First-principles data

Sn4Se3S3 in P2/m was studied in BEEF-vdW, where its unit cell volume equals 271.9 Å³ and its number of formula units Z equals 1.

Within PBEsol, BaSn2 in P-3m1 is found to have a unit-cell volume of 103.8 Å³ and a number of atoms in the cell of 3.

ZrNi2Hg3 in P6/mmm was studied in PET-OMat-S (machine-learned potential), where its unit cell volume (Z = 1) equals 113.4 Å³.

Within HISS, Hf3Sc3Ru4Ga2 in I4/mmm is found to have a unit cell volume of 410.2 Å³, a number of formula units Z of 2 and a volume per atom of 17.09 Å³.

In2HfCl6 in P-3m1 was studied in r2SCAN+rVV10, where its cell volume (Z = 1) equals 242.4 Å³.

Within r2SCAN, Ti3CoRh2 in P4/mmm is found to have a conventional cell volume (6 atoms) of 85.74 Å³.

Ni3Cu3Sn2 in R3m was studied in WC, where its unit cell volume (hexagonal axes, 24 atoms) equals 320.1 Å³.

ScGaN2 in R-3m was studied in PET-OMAD-S (machine-learned potential), where its conventional cell volume (hexagonal axes) equals 123.3 Å³ and its number of formula units Z equals 3.

GaAl2As3 in Imm2 was studied in GFN1-xTB (tight binding), where its volume of the conventional unit cell equals 269.2 Å³ and its number of atoms in the cell equals 12.

Within r2SCAN, CaNi4Zn8 in I4/mmm is found to have a volume of the conventional unit cell (Z = 2) of 359.3 Å³.

Within Vashishta (force field), 15R-carborundum is found to have a unit-cell volume (hexagonal axes, Z = 15) of 309.2 Å³.

Within r2SCAN, Y2Ni2Ga7Ge in I4mm is found to have a cell volume V of 414.7 Å³ and a number of formula units Z of 2.

Within r2SCAN, Nb5Hf in C2/m is found to have a volume of the unit cell of 224.0 Å³, a number of formula units Z of 2 and a volume per atom of 18.66 Å³.

Nb5Ir in Cmmm was studied in PBEsol, where its volume of the conventional unit cell equals 201.5 Å³ and its number of atoms in the cell equals 12.

B2 YAu was studied in BEEF-vdW, where its unit-cell volume equals 47.72 Å³ and its number of atoms in the cell equals 2.

Within r2SCAN, Ti4Ag3 in I4/mmm is found to have a conventional cell volume of 239.5 Å³ and a number of atoms in the cell of 14.